| crystal | symmetry | case | functional | result |
|---|---|---|---|---|
| HgAtF | P-1 | - | r²SCAN+rVV10 | electron mass (at 18° from the normal to the bc plane) 0.12 m_e; electron mass (at 5° from b) 0.29 m_e; electron mass (at 19° from c) 0.32 m_e |
| SiP | R-3m | p-type conduction | HSE06 with spin–orbit coupling | Seebeck coefficient at 600 K (doping 1e+18 per cm³) 525 μV/K; Seebeck coefficient at 600 K (doping 1e+19 per cm³) 328 μV/K; Seebeck coefficient at 600 K (doping 1e+20 per cm³) 144 μV/K |